Within HISS, Mg2MnGaN4 [#31] is found to have a total spin moment of 2.0 μB/formula unit.

KRhF6 [R-3] was studied in LDA (remark: other calculations of this phase find no net moment), where its total spin moment equals 2.0 μB/formula unit.

Within r2SCAN, RuPSe [#14] is found to have a total spin moment of 0.00 μB/formula unit.

Within r2SCAN, Sc3Zr2N5 [#12] is found to have a total spin moment of 0.00 μB/formula unit.

Within r2SCAN, ZrSn2O6 [#65] is found to have a total spin moment of 0.00 μB/formula unit.

Within PBEsol, MnSnNP [#156] (remark: another spin order may be lower) is found to have a total spin moment of 1.90 μB/formula unit.

Within r2SCAN+rVV10, Tl3(NO3)Br2 [#38] is found to have a total spin moment of 0.00 μB/formula unit.

Within r2SCAN, La2CoC4 [#72] is found to have a total spin moment of 0.73 μB/formula unit.

V2S3Se [#156] was studied in LDA (remark: another spin order may be lower), where its total spin moment equals 0.98 μB/formula unit.

Within PBE, TaV2Fe9 [P4/mmm] (remark: another spin order may be lower) is found to have a total spin moment of 14.53 μB/formula unit.

Within r2SCAN, V3CoN [Cmcm] is found to have a total spin moment of 0.00 μB/formula unit.

Within r2SCAN, CuNbVO6 [P1] (remark: another spin order may be lower) is found to have a total spin moment of 1.00 μB/formula unit.